First-principles data

- SrCu2O4 (Pmna): r2SCAN+D4 calculated band gap 1.0 eV